compound & space group & theory & result \\
\hline
monoclinic HgK$_{2}$Br$_{3}$Cl & Cm, monoclinic & DFT-r2SCAN & cell volume V 461.4 Å³; number of formula units Z 2; volume per atom 32.95 Å³ \\
trigonal Ga$_{3}$K$_{3}$S$_{3}$Te$_{2}$Se & P31m, trigonal & r2SCAN+D3(BJ) & volume of the unit cell (Z = 1) 339.3 Å³ \\
trigonal SnGeSi$_{10}$ & P3m1, trigonal & MS0 & volume of the unit cell 256.6 Å³; number of atoms in the cell 12 \\
tetragonal Ni$_{2}$TbB$_{2}$C & I4/mmm, tetragonal & DFT-PBEsol & unit cell volume (Z = 2) 126.1 Å³; volume per atom 10.51 Å³ \\